Calculated properties

cubic Cr₂Ir (Fd3̄m, No. 227) / PET-OMAD-S (machine-learned potential) / unit-cell volume (24 atoms): 287.7 Å³ / volume per atom: 11.99 Å³